formula & symmetry & case & functional & remark & result \\
\hline
Er₂SiO₄Se & Pbcm & at a temperature of 600 K & r²SCAN & - & a-axis phonon thermal conductivity κph 1.4 W/m·K; lattice thermal conductivity κl in the b direction 2.1 W/m·K; lattice thermal conductivity along [001] 1.3 W/m·K \\
Sr₂CaRh & Pnma & - & r2SCAN+rVV10 & - & V/N 33.8 A^3/atom \\
MgP₂O₆ & C2/c & (010) face, outermost layer 2 O, subsurface Mg, from the bulk band edges & HSE & - & surface ionisation energy 10.86 eV \\
SnVSbO₆ & P3̄1c & - & r2SCAN+U & - & mean local plus induced spin moment per V atom 2 Bohr magnetons \\
FrRbMnF₅ & Pmmm & - & AK13 & - & magnetic moment 0.00 Bohr magnetons per atom \\
LaPtCrO₆ & P3̄1c & - & r²SCAN & - & elastic tensor component C11 258 GPa; elastic tensor component C12 157 GPa; elastic tensor component C13 104 GPa; elastic tensor component C33 169 GPa; elastic tensor component C44 50.0 GPa; elastic tensor component C15 22.0 GPa \\
La₃CuSnSe₇ & P6₃ & (0001)-plane biaxial strain: +2% & GGA-PBEsol & - & E_strained − E_unstrained 5.497 meV atom⁻¹; average in-plane normal stress (+ tensile, − compressive) 1.750 GPa \\
Cr₂Ga₀.₇₅Ge₀.₂₅C & P6₃/mmc & random-alloy phase & r²SCAN & - & heat of formation -0.09 eV per atom \\
YRuF₆ & R3̄ & - & HSE & - & size of the largest magnetic moment inside any ruthenium atomic sphere 0.67 Bohr magnetons \\
Li₄As₂O₇ & P1̄ & negative charge carriers (e⁻) & HSE06 + spin-orbit coupling & - & largest ratio of power factor to scattering time at 300 K 3.2 ×10¹⁰ W/(m K² s); largest ratio of power factor to scattering time at 600 K 8.8 ×10¹⁰ W/(m K² s); largest ratio of power factor to scattering time at 900 K 16 ×10¹⁰ W/(m K² s) \\
Tl₃(CO₃)F & P6₃/m & - & r2SCAN shifted to the HSE06 gap & - & long-wavelength refractive index 2.06; optical permittivity ε_opt 4.23; real part of the complex refractive index at 589 nm 2.13; long-wavelength birefringence 0.148; refractive-index anisotropy at 589 nm 0.168; Abbe number 19 \\
beta-K2CO3 & C2/c & O vacancy, site 8f at 0.17 0.4 0.69 & HSE & further charges may be stable & charge-state transition level (+/2+) referenced to the VBM 1.11 eV; charge-state transition level (+/2+) under the CBM 4.68 eV; charge-state transition level (0/+) referenced to the VBM 2.32 eV; charge-state transition level (0/+) under the CBM 3.47 eV \\